DFT results

Q: What does r2SCAN meta-GGA give for ScZnIn in Imm2?
A: The resistivity–mean free path product along the worst axis is 22.9 ×10⁻¹⁶ Ω m² and the current spin polarization is 5 %.

Task: estimate the r2SCAN meta-GGA result for Mg2Pt3Zr in P-3m1.
Answer: resistivity–mean free path product along the worst axis 11.5 ×10⁻¹⁶ Ω m²

Q: What does r2SCAN meta-GGA give for AlAu2EuGa in P4/nmm?
A: The resistivity–mean free path product along the worst axis is 30.4 ×10⁻¹⁶ Ω m².

Task: estimate the r2SCAN meta-GGA result for Ba3Pd8Sr in R3m.
Answer: resistivity–mean free path product along the worst axis 48.0 ×10⁻¹⁶ Ω m²